DFT results

a tetragonal NbPd3(001)/orthorhombic V2MoO8(100) stack was studied in r2SCAN+rVV10 (remark: this method failed a lab check: work of separation), where its work per unit area to separate the interface into two free surfaces equals 3.02 J/m2. Within r2SCAN with HSE06 band edges, N on the O site in monoclinic Na8Ga2O7 (P21/c) (4e site (0.4, 0.7, 0.72)) is found to have a no. of unpaired electrons for defect charge +2 of 1, a no. of unpaired electrons for defect charge +1 of 0.00, a no. of unpaired electrons for defect charge 0 of 1 and a no. of unpaired electrons for defect charge -1 of 0.00. Within r²SCAN, triclinic Sr5Mo2N7 (P-1) is found to have a total magnetic moment per atom of 0.00 μ_B/atom. A missing Se atom in orthorhombic La2CuGaSe5 (Cmc21) (4a (0, 0.31, 0.34), allowed μ_i giving the lowest defect ΔH_f) was studied in r2SCAN+rVV10 with HSE06 band edges, where its E_form (E_F at midgap) equals 1.38 eV.